Simulation summary

Formula; Method; Remark; Work per unit area to separate the interface into two free surfaces [J/m²]
hexagonal close-packed Lu(0001) on a cubic Si(111) substrate, lattice match 2; r²SCAN+rVV10; this method failed a lab check: work of separation; 3.36